According to r2SCAN meta-GGA, Au1 In4 Ni1 Sr2 [Amm2] has an absorption cross section per unit volume of a small sphere in water from 400 to 700 nm of 16 μm²/μm³ and an absorption cross section per unit volume of a small sphere in water from 700 to 1350 nm of 6.4 μm²/μm³. At the HSE06 with spin–orbit coupling level, holes in SrLaMgNbO6 [I-4] shows a thermopower at 900 K for a doping level of 1e+18 cm⁻³ of 863 uV/K, a thermopower at 900 K for a doping level of 1e+19 cm⁻³ of 664 uV/K, a thermopower at 900 K for a doping level of 1e+20 cm⁻³ of 466 uV/K and a thermopower at 900 K for a doping level of 1e+21 cm⁻³ of 270 uV/K. At the MS0 level, Al5 Co2 [P63/mmc] shows an electronic DOS in a window of about ±0.4 eV centered on the Fermi energy of 0.253 states/eV per atom. At the r2SCAN meta-GGA level, Ge2 Ir1 La4 [C2/m] shows a magnetic moment per atom of 0.0 μB/atom. At the r2SCAN+rVV10 with HSE06 band edges level, HgCdTe2(001) [zincblende (100)] on Ba2PCl(10-14) shows a valence band discontinuity ΔEv (positive if higher in the film) of -0.26 eV and a conduction band discontinuity ΔEc (positive if higher in the film) of -1.64 eV. According to r2SCAN with spin–orbit coupling, electrons in Ag2CdSnTe3S [Cm] (remark: The undoped crystal's own electrons and holes change the coefficient by 10 μV/K or more up to 10¹⁸ per cm³ at 600 K and up to 10¹⁹ at 900 K, and the second set's often at heavier doping and lower temperature too. Those values hang on the gap, and on giving electrons and holes the same relaxation time. r2SCAN usually makes a gap too narrow. HSE06 gives these bands a gap of 0.57 eV) has a thermopower at 600 K for a doping level of 1e+18 cm⁻³ of -151 uV/K, a thermopower at 600 K for a doping level of 1e+19 cm⁻³ of -157 uV/K and a thermopower at 600 K for a doping level of 1e+20 cm⁻³ of -97 uV/K. At the HSE06 hybrid DFT level, Al1 Ga1 Mg1 Se4 [P222] ((1,1) superlattice) shows a me* of 0.21 mₑ. According to r2SCAN+rVV10, WMoS4 [P-3m1] has a B0 of 57 GPa. According to r2SCAN meta-GGA, Ag3 Sn1 [Pm-3m] has a density of states at the Fermi level with spin-orbit coupling of 0.30 per eV per atom. At the r2SCAN meta-GGA level, N3 Np1 Pu2 [Immm] shows a density of states at the Fermi level with spin-orbit coupling of 0.95 per eV per atom. At the r2SCAN meta-GGA level, Au3 Ca2 Ge4 In1 [P-4m2] shows an ε2 at 3 eV excluding the intraband (Drude) term of 17 and an ε2 at 5 eV excluding the intraband (Drude) term of 6.1. According to r2SCAN meta-GGA, Mg1 Si23 [Pm-3n] (absolute temperature 600 K) has a size of cubic forces relative to harmonic forces in per cent for classical thermal motion of 24, a percentage contribution of four-phonon processes to the scattering of heat-carrying phonons of 21 and a percentage contribution of tunneling to thermal conductivity of 13.